Crystal; Space group; Case; Theory; Remark; Result
ordered SiTe₁.₅S₀.₅; Cm; -; r²SCAN+rVV10; -; "energy above the convex hull 52 meV/atom; energy of cohesion 3.57 eV atom⁻¹; calculated density 3.96 g cm⁻³; ΔEf with SOC -0.192 eV atom⁻¹"
KNiIrF₆; Imma; -; r²SCAN+U; -; "energy above the convex hull 61 meV/atom; calculated density 5.01 g cm⁻³; ΔEf with SOC -2.174 eV atom⁻¹"
Cs2RbTaTe4; I-42m; -; r²SCAN+rVV10; -; "shortest Ta–Te bond length 2.62 Å; shortest Rb–Te bond length 3.55 Å; shortest Cs–Te bond length 3.71 Å"
La₅Ni₂Si; I4/mcm; -; DFT (r2SCAN); -; "lightness (L*) 81; color coordinate a* -1; CIELAB yellow-blue coordinate b* 1; chroma (C*ab) 1"
TiNiPtZn; I4̄m2; Pt 4f level, reference: platinum, in space group 225; DFT (r2SCAN); -; "core-electron binding energy (CEBE) measured from the Fermi level 72.56 eV; core-level shift 1.49 eV; ΔBE (initial-state contribution) 0.86 eV; final-state screening contribution to the chemical shift 0.63 eV"
Ca2PbHgCl8; P2/m; -; r²SCAN+rVV10; -; splitting of the top two valence bands 0.51 eV
VW₂Ru₉; P4/mmm; -; DFT (r2SCAN); -; "energy width ΔE of the hyperbolic window 0.00 eV; average interband ε₂ between 800 and 2500 nm 61"
AgCuCdSnSe₄; I4̄; Cd vacancy defect, growth conditions giving the lowest defect formation energy; r²SCAN+rVV10 with HSE06 band edges; further charges may be stable; defect formation energy E^f for a mid-gap Fermi level 1.21 eV
Ba2AuScO6; Fm-3m; -; DFT (r2SCAN); -; "elastic modulus c11 274 GPa; elastic modulus c12 89.3 GPa; elastic modulus c44 87.4 GPa"
Ca₃Ge₀.₄₇₆Pb₀.₅₂₄O; Pm3̄m; substitutionally disordered alloy; hybrid DFT (HSE06); -; theoretical bandgap bowing coefficient b 0.03 eV
TlCdBrCl₂; Cmcm; -; r²SCAN+rVV10 shifted to the HSE06 gap; -; "long-wavelength refractive index 2.00; high-frequency dielectric constant 4.00; optical constant n at 589 nm 2.06; optical birefringence (λ → ∞) 0.045; birefringence (λ = 589 nm) 0.049; reciprocal dispersive power 21"
TiPt2Al; P4/mmm; -; EAM (force field); doubtful: it relaxed to a cell whose proportions differ from the given one's by over 8%; wavenumber of the lowest-lying optical phonon at the Brillouin zone centre (negative if imaginary) 63.64 cm^-1
Cu₂ZrSe₂S; C2/m; -; DFT (r2SCAN); -; "modulus of the sulfur nuclear quadrupole coupling e²Qq/h 12.1 MHz; S NQR frequency ν_NQR (highest line) 6.12 MHz"
Sr₄As₂N; I4/mmm; -; DFT (r2SCAN); -; Curie-Weiss temperature θCW 310 K
NaLi2CrO4; I-42m; at 2.5 GPa; DFT (r2SCAN); -; atomic volume 10.6 Å³ per atom
Zr₄CoNiAs₂; Pm; -; DFT (r2SCAN); -; "mean Bader atomic volume of zirconium 14.9 Å3; mean Bader atomic volume of cobalt 18.6 Å3; mean Bader atomic volume of nickel 18.4 Å3; mean Bader atomic volume of arsenic 22.3 Å3"